DFT results

[r²SCAN+rVV10] HgGdCsS3 (Cmcm): mean Bader charge on cesium atoms = 0.83 e, mean Bader charge on gadolinium atoms = 1.94 e, mean Bader charge on mercury atoms = 0.39 e, mean Bader charge on sulfur atoms = -1.05 e
[r2SCAN] PdMoZrHf (P4mm): mean Bader charge on hafnium atoms = 1.27 e, mean Bader charge on zirconium atoms = 1.28 e, mean Bader charge on molybdenum atoms = -1.15 e, mean Bader charge on palladium atoms = -1.40 e